Computed values

Task: estimate the r²SCAN+rVV10 result for Cl8KNpTl2 (space group P2/m, no. 10).
Answer: potassium electric field gradient (Vzz) 1.56 ×10²¹ V/m², K-site field-gradient asymmetry parameter 0.97, modulus of the potassium nuclear quadrupole coupling e²Qq/h 2.27 MHz, highest ν_NQR(K) 1.30 MHz, thallium electric field gradient (Vzz) 12.6 ×10²¹ V/m² and Tl-site field-gradient asymmetry parameter 0.88

Task: estimate the DFT (r2SCAN) result for LaMn2B6 (space group Immm).
Answer: magnetic moment 0.00 μB per atom

Q: What does r²SCAN shifted to the HSE06 gap give for CaEu2B10O19 (space group C2)?
A: The theoretical optical absorption onset relative to Eg is 0.00 eV, the E_onset (direct absorption, α = 10/μm) is 2.53 eV, the direct absorption coefficient at 589 nm is 0.00 per μm and the ideal PCE at 0.5 μm absorber thickness (direct transitions only) is 12.6 %.

Task: estimate the DFT (r2SCAN) result for Mg5In4Bi (space group P4/mmm).
Answer: ρλ product along the least favorable axis 12.0 ×10⁻¹⁶ Ω m²

Task: estimate the DFT (r2SCAN) result for the (0 0 1) surface plane of BaMg2O3 (space group Immm, no. 71) (BaO-terminated, with Mg beneath, from the bulk band edges).
Answer: surface ionization energy 3.38 eV

Q: What does r²SCAN+rVV10 give for BaGe3Se4 (space group Pm)?
A: The elastic modulus c44 is 26.3 GPa, the elastic modulus c55 is 16.6 GPa, the elastic modulus c66 is 31.7 GPa, the elastic modulus c15 is -3.0 GPa, the elastic modulus c25 is 2.9 GPa and the elastic modulus c35 is 1.2 GPa.

Q: What does r²SCAN+rVV10 give for Ba2S5ScY (space group Cmc21, no. 36) (600 K)?
A: The phonon thermal conductivity is 1.2 W/m-K, the isotopically pure κph is 1.2 W/m-K, the lattice thermal conductivity of a polycrystal with 100 nm grains is 1.0 W/m-K, the lattice thermal diffusivity (D_lat) is 0.77 mm²/s, the heat capacity at constant volume (Cv) is 1.56 MJ/(m³ K) and the anharmonic phonon line width in % of frequency (heat-capacity-weighted average) is 4.5.

Task: estimate the DFT (r2SCAN) result for Fe5Ge2 (space group C2/m, no. 12).
Answer: E_f -0.01 eV atom⁻¹

Q: What does hybrid DFT (HSE06) give for CoNiS2 (space group R-3m, no. 166)?
A: The N(E) within ~0.2 eV of EF is 0.049 states/eV per atom, the spin polarization around the Fermi energy is -86.38 % and the largest single-site spin moment (m_max) is 0.882 μB.

Q: What does r²SCAN+U give for szomolnokite (FeSO4·H2O) (300 K)?
A: The heat capacity at constant volume (Cv) is 2.35 MJ/(m³ K).

Q: What does hybrid DFT (HSE06) give for La2Se4Zn (space group Fd-3m, no. 227)?
A: The high-frequency dielectric constant is 6.36, the n is 2.52, the linear birefringence is 0.000, the normal-incidence reflectivity from ε∞ is 0.187 and the electronic contribution to the polarizability is 32.1 Å³ per formula unit.

Task: estimate the DFT-PBEsol result for a neutral vacant Ga site (Va_{Ga}) (5-fold site) in AsGa3Pt4Sr2 (space group C222, no. 21) (30-atom supercell).
Answer: N(E) within ~0.4 eV of EF 0.369 states/eV per atom

Task: estimate the r²SCAN+rVV10 result for Br8Cs3Hg2Tl (space group P-3m1, no. 164).
Answer: average Bader volume of Cs 43.1 Å3, average Bader volume of Tl 28.7 Å3, average Bader volume of Hg 26.8 Å3 and average Bader volume of Br 43.3 Å3

Q: What does PET-OMat-S (machine-learned potential) give for Fe3Pd2 (space group P4/mmm, no. 123)?
A: The G_Hill is 61.39 GPa, the polycrystalline Young's modulus (Hill) is 162.6 GPa, the elastic tensor component C11 is 246.0 GPa, the elastic tensor component C12 is 69.06 GPa, the elastic tensor component C13 is 136.2 GPa and the elastic tensor component C33 is 222.2 GPa.

Q: What does DFT (r2SCAN) give for the (110) surface of Cu2CdSiTeSe3 (space group Cm) (ending in half a plane of Cd over Se, from the bulk band edges)?
A: The surface ionization energy is 5.01 eV.

Task: estimate the DFT (r2SCAN) result for LaN7Sm2Th4 (space group P1, no. 1).
Answer: bulk modulus 167 GPa

Task: estimate the r²SCAN+rVV10 result for AsPo3Si (space group R-3, no. 148).
Answer: E_f 0.07 eV atom⁻¹

Task: estimate the hybrid DFT (HSE06) result for a K dopant on a Ba site (K_{Ba}) in BaCaP2Zn (space group Cmc21, no. 36).
Answer: acceptor level (0/−) above Ev 0.03 eV and acceptor level (0/−) below Ec 1.17 eV

Q: What does DFT (r2SCAN) give for CdMg3O8Sn2 (space group Imm2, no. 44)?
A: The lattice constant a is 6.141 Å, the b is 6.311 Å and the c-axis lattice parameter is 8.770 Å.

Task: estimate the HISS result for AgAlHfPd (space group F-43m, no. 216).
Answer: N(E) within ~0.2 eV of EF 0.278 states/eV per atom and average band velocity magnitude at EF 6.852 10⁵ m/s

Task: estimate the DFT-PBE result for MnWO4 (space group P2/c).
Answer: spin moment of manganese 3.97 μB
Measurements on MnWO4 (P2/c) find an ordered moment of 4.42 μB (for Mn).

Task: estimate the DFT (r2SCAN) result for CrLi4O6Pb (space group C2, no. 5).
Answer: electron density-of-states effective mass 13 mₑ, effective density of states for electrons at T = 300 K 1.2e+21 cm^-3, energy separation to the next conduction band of the same spin 1.15 eV, effective mass of a hole (m*h) 11 mₑ, valence-band density-of-states effective mass 13 mₑ and 300 K effective density of valence-band states NV 1.2e+21 cm^-3

Q: What does DFT (r2SCAN) give for AgCuGa2Sc4 (space group R-3m, no. 166)?
A: The 450 nm reflectance is 42 %, the 550 nm reflectance is 47 %, the 633 nm reflectance is 47 % and the 650 nm reflectance is 48 %.

Task: estimate the DD-r²SCANH+SOC result for In2N6Sc3Y (space group Amm2, no. 38).
Answer: theoretical smallest valence-to-conduction band gap at the same k-point 1.693 eV

Task: estimate the DFT (r2SCAN) result for GaTa (space group Cmmm, no. 65).
Answer: atomic volume 16.3 Å^3/atom

Task: estimate the r²SCAN+U+rVV10 result for CrHI4 (space group C2/c, no. 15).
Answer: magnetisation μ0M 0.16 T

Task: estimate the r²SCAN+rVV10 with HSE06 band edges result for a film of tetragonal InGaAs2 (001) [zincblende (100)] on monoclinic NdSe2 (100) (remark: 4f levels left out).
Answer: ΔEv (film relative to the substrate) 0.57 eV and ΔEc (film relative to the substrate) 0.69 eV

Task: estimate the DFT-PBEsol result for the (0001) surface of Au3Cu3Ga (space group P63/m) (4.5 Å film).
Answer: N(E) within ~0.2 eV of EF 0.329 states/eV per atom

Task: estimate the DFT (LDA) result for Bi2O6Sr (space group P-31m, no. 162).
Answer: E_f -1.62 eV atom⁻¹

Q: What does DFT (r2SCAN) give for Cs3Rb2KF6 (space group C2/m)?
A: The E_f is -2.86 eV atom⁻¹.

Q: What does DFT (r2SCAN) give for the (1 0 3) surface plane of NNb (space group I41md, no. 109) (N-terminated, with NNb beneath, from the bulk band edges)?
A: The surface electron affinity χ is 3.46 eV.

Q: What does r²SCAN with HSE06 band edges give for a RhGe contact to Ge (001)?
A: The Ec − EF at the interface is 0.68 eV and the EF − Ev at the interface is -0.03 eV.